Simulation summary

Within r²SCAN with HSE06 band edges, titanium on Cd<sub>2</sub>SeTe(001) (remark: this method failed a lab check: a barrier's change between two contacts on one III–V crystal; this method failed a lab check: a barrier's change between two nitrides or other such compounds on Si or Ge) is found to have an electron barrier of -0.09 eV and a hole barrier of 1.18 eV. Interstitial H in Cu3N (space group Pm-3m) (in the growth that favours it most) was studied in r²SCAN with HSE06 band edges (remark: further charges may be stable), where its formation energy with Fermi level at valence band top (charge +1) equals 1.81 eV and its formation energy with Fermi level at valence band top (charge -1) equals 2.72 eV. Ti<sub>6</sub>AgAu (space group F4<sub>1</sub>32) ((2+2) SL) was studied in DFT (PBEsol), where its energy of formation equals -0.22 eV per atom. Within r2SCAN meta-GGA, ErAgW<sub>2</sub>O<sub>8</sub> (space group C2/m) (remark: without LO-TO splitting) is found to have a top optical phonon of 940 cm⁻¹. SrMn<sub>4</sub>O<sub>8</sub> (space group C2/m) was studied in r²SCAN+U, where its elastic constant (C46) equals 3.8 GPa. Within r2SCAN meta-GGA, Zr<sub>8</sub>C<sub>3</sub>N<sub>3</sub>S<sub>2</sub> (space group P-3m1) is found to have a mean Bader charge (Zr) of 1.88 e, a mean Bader charge (C) of -2.08 e, a mean Bader charge (N) of -1.98 e and a mean Bader charge (S) of -1.42 e. Mg11Ti4O16 (space group C2) was studied in r²SCAN+U (remark: not an altermagnet), where its spin polarisation of a current along its best direction equals 0.00 %, its largest altermagnetic splitting equals 0.00 eV and its mean altermagnetic splitting equals 0.000 eV. The (110) surface of CrPd4Au4 (space group I4/mmm) (11.9 Å film) was studied in HSE06 hybrid DFT (remark: not the ground state), where its net moment equals 0.44 μB per atom. Within DFT (PBEsol), the (11-20) HfRuGa surface (space group P-62m) is found to have a surface energy of 2.41 J/m². Within r2SCAN meta-GGA, Sr3Ni4In2 (space group C2/m) is found to have a unscreened plasma energy of free electrons of 3.53 eV, a least unscreened plasma energy over polarisations of 2.05 eV, a lowest plasmon of 10.91 eV, a plasmonic quality −ε1/ε2 at 633 nm of 0.29, a sunlight absorbed by an opaque piece of 42 % and a daylight through a 10 nm film of 35 %. TaVO<sub>4</sub> (space group P2<sub>1</sub>/c) (T = 300 K) was studied in r²SCAN+U, where its lattice thermal conductivity (a) equals 9.4 W/(m K), its lattice thermal conductivity (b) equals 11 W/(m K) and its lattice thermal conductivity (c) equals 15 W/(m K). Within DFT (PBEsol), Au<sub>4</sub>SnGe<sub>3</sub>As<sub>4</sub> (space group P1) is found to have a transverse speed of sound in a polycrystal of 1.875 km/s and an elastic Debye temperature of 222.7 K. Within DFT (PBEsol), Fe<sub>5</sub>Si<sub>3</sub> (space group P6<sub>3</sub>/mcm) is found to have a density of states within about 0.4 eV of the Fermi level of 0.902 states/eV per atom, a spin polarisation near the Fermi level of -31.89 % and a largest spin moment on one atom of 1.695 μB. Experimentally, it has an ordered moment of 1.55 μB (Mn5Si3 type, for Fe, other of two inequivalent Fe sites). BaLa<sub>2</sub>O<sub>4</sub> (space group C2/c) was studied in r2SCAN meta-GGA, where its distance to the next valence band equals 0.00 eV. Within r²SCAN+rVV10, a random substitutional alloy of Zn<sub>0.244</sub>Ge<sub>0.756</sub>Te (space group R3m) (remark: The semilocal gap was 0.06 eV narrower at other k-points than at the end members' valleys, so the gap is too wide by about that) is found to have a mean nearest neighbour distances (Ge–Te) of 2.80 Å and a mean nearest neighbour distances (Zn–Te) of 2.60 Å. Within r²SCAN+U, the (310) surface of Y2MnO4(AsO4) (space group I-4m2) (ending in O over O, O, YMn and O, from the bulk band edges) is found to have a surface ionization energy of 7.13 eV. Within r2SCAN meta-GGA, BaNiIrZn (space group R3m) is found to have a mean interband ε2 from 800 to 2500 nm of 32. GaMoTe2 (space group C2/m) was studied in r²SCAN+rVV10, where its energy of formation equals -0.28 eV per atom. Within r²SCAN + spin-orbit coupling, n-type carriers in Ba<sub>3</sub>Ga<sub>2</sub>HfO<sub>8</sub> (space group P-3m1) is found to have a highest power factor over relaxation time (300 K) of 2.7 ×10¹⁰ W/(m K² s), a highest power factor over relaxation time (600 K) of 7.2 ×10¹⁰ W/(m K² s) and a highest power factor over relaxation time (900 K) of 16 ×10¹⁰ W/(m K² s). IrO2 on AlN(0001) was studied in r²SCAN with HSE06 band edges (remark: this method failed its lab check), where its electron barrier equals 3.68 eV and its hole barrier equals 1.93 eV. Within DFT (PBEsol), rutile hafnium oxide (space group P4<sub>2</sub>/mnm) is found to have a bulk modulus of 222 GPa. As measured, HfO2 (PbCl2 type, Pnma) has a bulk modulus of 340 GPa. Cm<sub>2</sub>Ni<sub>2</sub>Cu (space group Immm) was studied in r2SCAN meta-GGA, where its states at the Fermi level equals 0.52 per eV per atom. Within r²SCAN with HSE06 band edges, a vacancy on the P sublattice (V<sub>P</sub>) in MgHgSi<sub>2</sub>P<sub>4</sub> (space group I-4) (remark: further charges may be stable) is found to have a zero phonon line (electron capture at charge 0) of 1.20 eV, a relaxation energy (electron capture at charge 0) of 0.37 eV, a mean phonon energy (electron capture at charge 0) of 25 meV, a classical barrier to nonradiative capture (electron capture at charge 0) of 0.47 eV, an emission peak if radiative (electron capture at charge 0) of 0.83 eV and an emission width at 300 K (electron capture at charge 0) of 0.34 eV. KLiCrO<sub>4</sub> (space group Pna2<sub>1</sub>) was studied in r²SCAN shifted to the HSE06 gap, where its refractive index at 589 nm (along a) equals 1.91, its refractive index at 589 nm (along b) equals 1.92 and its refractive index at 589 nm (along c) equals 1.91. Within r2SCAN meta-GGA, LaPdMnGe2 (space group I-4m2) is found to have a volume of 19.6 Å³ per atom. Within DFT-LDA, Cu<sub>2</sub>InGaW<sub>4</sub>O<sub>16</sub> (space group C2) (remark: doubtful: it includes the strain energy of another functional's geometry) is found to have an energy of mixing from CuInW2O8 and CuGaW2O8 in the C2/c structure of 9.651 meV/atom. Within r2SCAN meta-GGA, Y<sub>6</sub>AsPTe<sub>4</sub> (space group P2/m) ((1+1) SL) is found to have an energy of formation of -1.70 eV per atom. The (01-15) face of bismuth magnesium titanate (Bi<sub>2</sub>MgTiO<sub>6</sub>) (space group R3) was studied in r2SCAN meta-GGA, where its surface energy equals 0.93 J/m². Within r²SCAN+rVV10, Cs<sub>2</sub>GaSb<sub>2</sub> (space group Pnma) is found to have a mean electron mass of 0.58 electron masses. Within r²SCAN+rVV10 with HSE06 band edges, hexagonal beryllium(0001) on a tetragonal zinc cyanamide (110) substrate, lattice match 2 (remark: this method failed a lab check: a barrier's change between two metals on one substrate) is found to have an electron barrier of 2.93 eV and a hole barrier of 1.99 eV. Within r²SCAN+rVV10, C<sub>9</sub>H<sub>8</sub>O<sub>2</sub>S (space group P2<sub>1</sub>) is found to have an electron mass (at 6° from a) of 1.7 m_e, an electron mass (at 6° from the normal to the ab plane) of 7.4 m_e and an electron mass (along b) of 11 m_e. AgIn<sub>3</sub>As<sub>2</sub>S<sub>2</sub> (space group P-4m2) was studied in r²SCAN+rVV10, where its mean on site force constant (Ag) equals 45 N/m, its mean on site force constant (In) equals 137 N/m, its mean on site force constant (As) equals 164 N/m and its mean on site force constant (S) equals 115 N/m.